Crystal, Symmetry, Functional, Remark, Total magnetic moment per formula unit [μB]
NbAsO3, C2/c, r²SCAN+rVV10, -, 0.00
tetragonal Na2NbF6, P4_2/mnm, r²SCAN, the magnetic order is undecided, 1.00
tetragonal Pa3Pt, P4_2/mcm, r²SCAN, -, 1.27
triclinic (NO2)AgF4, P-1, r²SCAN+rVV10, -, 0.00
hexagonal WRe8C, P-6m2, r²SCAN, -, 0.00
orthorhombic Co3Ga2Ge2, Immm, r²SCAN+rVV10, -, 1.43
tetragonal Cs2ZnCo2Se4, P4_2/nnm, r²SCAN+rVV10, -, 0.00
orthorhombic PbSn4SiO4(PO4)2, Iba2, r²SCAN+rVV10, -, 0.00